Simulation summary

A neutral Y vacancy in YAu4Sn in P4/mmm (24-atom cell) was studied in DFT (r2SCAN), where its electronic density of states near the Fermi level (within about 0.4 eV) equals 0.345 states/eV per atom.
Within DFT-PBEsol, a neutral Mg(Pd) center (next to 6 Au, 2 Mg and 4 Pd) in Mg2Pd5Au5 in C2/m, monoclinic (36-atom simulation cell) is found to have an electronic density of states near the Fermi level (within about 0.4 eV) of 0.354 states/eV per atom.